Formula & Symmetry & Case & Functional & Plasma energy of the free electrons [eV] \\
\hline
Li$_2$MgPb$_3$ & P4/mmm, #123 & - & r2SCAN, from the optical spectrum & 8.78 \\
In$_2$LiMg$_2$ & Cmcm, #63 & - & r2SCAN, from the optical spectrum & 5.67 \\
Th2SbN2 & I4/mmm & - & r2SCAN+rVV10, from the optical spectrum & 3.89 \\
AgLiMg & I4mm, #107 & wavelength: 350, thickness: 10 & PBEsol, from the optical spectrum & 7.62 \\
CaPPd & P-6m2, #187 & wavelength: 633, thickness: 10 & r2SCAN, from the optical spectrum & 5.35 \\
Cu$_3$PdZn$_4$ & Im-3m, #229 & - & r2SCAN, from the optical spectrum & 8.58 \\
IRb$_6$Se & Amm2, #38 & wavelength: 633, thickness: 10 & r2SCAN, from the optical spectrum & 1.96 \\
Zr3TlC & Pm-3m & - & r2SCAN, from the optical spectrum & 3.11 \\
Bi$_4$Ca$_3$Sr & Pm-3m, #221 & - & r2SCAN, from the optical spectrum & 3.31 \\
CsPbSn$_4$ & P6/mmm, #191 & - & r2SCAN+rVV10, from the optical spectrum & 5.70 \\
CF$_2$Nb$_2$Pb & P-3m1, #164 & - & r2SCAN+rVV10, from the optical spectrum & 5.58 \\
BaH$_8$Mg$_2$Ni & P-3m1, #164 & wavelength: 633, thickness: 10 & PBEsol, from the optical spectrum & 2.70 \\
CaHf$_2$N$_4$Ti & R-3m, #166 & wavelength: 633, thickness: 10 & r2SCAN, from the optical spectrum & 3.74 \\
CaMgCd4 & F-43m & - & r2SCAN, from the optical spectrum & 5.80 \\
Ca$_4$NaPb$_{13}$Sb$_2$ & P4/m, #83 & - & r2SCAN, from the optical spectrum & 4.22 \\
BaK$_2$P$_3$Pt$_3$ & P-6m2, #187 & - & r2SCAN, from the optical spectrum & 5.53 \\
Y4CI5 & C2/m & - & r2SCAN+rVV10, from the optical spectrum & 1.66 \\
GeSbZr & P4/nmm, #129 & - & r2SCAN, from the optical spectrum & 4.45 \\
SrCuO2 & Cmcm & - & r2SCAN, from the optical spectrum & 3.15 \\
InNi$_2$Sc & Fm-3m, #225 & - & r2SCAN, from the optical spectrum & 5.35 \\
Ca$_2$GePt$_2$ & Immm, #71 & wavelength: 633, thickness: 10 & PBE, from the optical spectrum & 4.57 \\
Cu$_3$MgS$_8$ & P2$_1$, #4 & wavelength: 633, thickness: 10 & r2SCAN, from the optical spectrum & 2.87 \\
AuGeMg & F-43m, #216 & - & r2SCAN, from the optical spectrum & 6.53 \\
Al$_3$Li$_{12}$Sn$_2$Zn$_3$ & R3m, #160 & - & r2SCAN, from the optical spectrum & 5.05 \\